Formula & Symmetry & Method & Remark & Undoped Seebeck coefficient (a, 300 K) [μV/K] & Undoped Seebeck coefficient (a, 600 K) [μV/K] & Undoped Seebeck coefficient (a, 900 K) [μV/K] & Undoped Seebeck coefficient (c, 300 K) [μV/K] & Undoped Seebeck coefficient (c, 600 K) [μV/K] & Undoped Seebeck coefficient (c, 900 K) [μV/K] \\
\hline
tetragonal Cu2InGaTe4 & I-42m & r²SCAN+SOC & The undoped crystal's own electrons and holes change the coefficient by 10 μV/K or more up to 10¹⁸ per cm³ at 300 K, up to 10¹⁹ at 600 K and up to 10²⁰ at 900 K, and the second set's often at heavier doping and lower temperature too. Those values, of which some even have their sign reversed, hang on the gap, and on giving electrons and holes the same relaxation time. r2SCAN usually makes a gap too narrow. HSE06 gives these bands a gap of 0.62 eV & -153 & -115 & -99 & -106 & -75 & -63 \\